Simulation summary

Compound & Symmetry & System & Method & Film refractive index at 365 nm & k (film, λ = 365 nm) \\
\hline
monoclinic Cd$_{2}$Mn$_{3}$O$_{8}$ & #12 & gap: G0W0, wavelength: 365, period: 100, width: 30, height: 150 & r2SCAN+U with the gap of VASP's G0W0@r2SCAN, with independent particles & 2.90 & 0.11 \\